{"compound": "K2Te(111) [Fm-3m]/MnTiO3(01-12) [R-3]", "method": "r²SCAN+rVV10", "work of separation [J/m²]": 0.494, "shortest distance across [Å]": 2.49, "interface dipole [eV]": -2.00}
{"compound": "R-3 ZnTiO3(10-14) on Pnma GdAlO3(100)", "method": "r²SCAN+rVV10", "work of separation [J/m²]": 2.13, "shortest distance across [Å]": 1.93, "interface dipole [eV]": 0.207}
{"compound": "TaBO4(100) [I4_1/amd]/InGaP2(100) [P-4m2] [zincblende (110)]", "method": "r²SCAN+rVV10", "work of separation [J/m²]": 1.41, "shortest distance across [Å]": 2.12, "interface dipole [eV]": 0.23}
{"compound": "P21/m HfTe3(001) on P63/m Nb3Se4(10-10)", "method": "r²SCAN+rVV10", "work of separation [J/m²]": 0.95, "shortest distance across [Å]": 2.77, "contact potential [eV]": 1.55}
{"compound": "FeSn(0001) [P6/mmm]/Ca5P3O12F(0001) [P6_3/m]", "method": "r²SCAN+rVV10", "remark": "this method failed a lab check: work of separation", "work of separation [J/m²]": 0.56}
{"compound": "P63/m Si3N4(10-10) on P42/ncm AuI(001)", "method": "r²SCAN+rVV10", "work of separation [J/m²]": 0.318, "shortest distance across [Å]": 2.90, "interface dipole [eV]": 1.74}
{"compound": "Pb(001) deposited on orthorhombic perovskite-structured NaTaO3(120)", "method": "r²SCAN+rVV10", "remark": "this method failed a lab check: a work of adhesion's change between two substrates", "work of separation [J/m²]": 0.29, "work of adhesion (at most twice the metal's surface energy) [J/m²]": 0.29, "contact angle [degrees]": 113}
{"compound": "P63mc AlN(10-10) on P63/mmc BN(0001)", "method": "r²SCAN+rVV10", "work of separation [J/m²]": 0.371, "shortest distance across [Å]": 1.70, "interface dipole [eV]": 0.264}
{"compound": "Ba3GeO(010) [Pnma]/Cu2ZnSnS4(001) [I-4]", "method": "r²SCAN+rVV10", "work of separation [J/m²]": 1.84, "shortest distance across [Å]": 2.07}
{"compound": "AlN(10-10) [P6_3mc]/K2PtCl4(111) [P4/mmm]", "method": "r²SCAN+rVV10", "work of separation [J/m²]": 0.50, "shortest distance across [Å]": 2.28, "interface dipole [eV]": 0.03}
{"compound": "TiW(100) [Fd-3m] [bcc (100)]/SnO2(100) [P4_2/mnm]", "method": "r²SCAN+rVV10", "remark": "this method failed a lab check: work of separation", "work of separation [J/m²]": 4.33}
{"compound": "Pb(111) deposited on rock salt-structured TiN(110)", "method": "r²SCAN+rVV10", "work of separation [J/m²]": 1.65, "work of adhesion (at most twice the metal's surface energy) [J/m²]": 0.93, "contact angle [degrees]": 0, "spacing [Å]": 2.44}
{"compound": "CaF2(110) [Fm-3m]/SrV2O6(101) [Pnma], fit 2", "method": "r²SCAN+rVV10", "work of separation [J/m²]": 0.887, "shortest distance across [Å]": 2.20, "interface dipole [eV]": -1.32}
{"compound": "P6222 TaGe2(10-10) on F-43m GaP(110)", "method": "r²SCAN+rVV10", "remark": "this method failed a lab check: work of separation", "work of separation [J/m²]": 1.81}
{"compound": "Ba2ZrS4(001) [I4/mmm]/ZnS(110) [F-43m]", "method": "r²SCAN+rVV10", "work of separation [J/m²]": 0.451, "shortest distance across [Å]": 2.39, "interface dipole [eV]": -1.75}
{"compound": "CaO2(001) [I4/mmm]/Si(110) [Fd-3m], fit 2", "method": "r²SCAN+rVV10", "work of separation [J/m²]": 5.46, "shortest distance across [Å]": 1.57, "interface dipole [eV]": 0.352}
{"compound": "ScS(100) [Fm-3m]/TmIn3(100) [Pm-3m]", "method": "r²SCAN+rVV10", "work of separation [J/m²]": 1.10, "shortest distance across [Å]": 3.06, "contact potential [eV]": -1.53}
{"compound": "Pt(001) deposited on delafossite-structured PtCoO2(01−12)", "method": "r²SCAN+rVV10", "work of separation [J/m²]": 2.51, "work of adhesion (at most twice the metal's surface energy) [J/m²]": 2.51, "contact angle [degrees]": 90, "spacing [Å]": 1.91}
{"compound": "Nb(110) [Im-3m]/Ca2V2O7(001) [P-1]", "method": "r²SCAN+rVV10", "remark": "this method failed a lab check: work of separation", "work of separation [J/m²]": 2.23}
{"compound": "NiO(100) [Fm-3m]/PbBrF(001) [P4/nmm]", "method": "r²SCAN+rVV10", "work of separation [J/m²]": 0.418, "shortest distance across [Å]": 3.07, "interface dipole [eV]": 0.390}
{"compound": "Pt(110) [Fm-3m]/PrH2(110) [Fm-3m], fit 2", "method": "r²SCAN+rVV10", "work of separation [J/m²]": 3.89, "shortest distance across [Å]": 1.62, "contact potential [eV]": 3.61}
{"compound": "Cmcm CsCuO(100) on Fm-3m HfO2(110)", "method": "r²SCAN+rVV10", "work of separation [J/m²]": 0.977, "shortest distance across [Å]": 2.04, "interface dipole [eV]": -1.22}
{"compound": "PdTe(10-10) [P6_3/mmc]/NdZn(110) [Pm-3m]", "method": "r²SCAN+rVV10", "work of separation [J/m²]": 2.39, "shortest distance across [Å]": 2.51, "contact potential [eV]": 1.53}
{"compound": "R-3c Zr3O(0001) on Cmcm LaRh(010)", "method": "r²SCAN+rVV10", "work of separation [J/m²]": 2.63, "shortest distance across [Å]": 2.60, "contact potential [eV]": 1.57}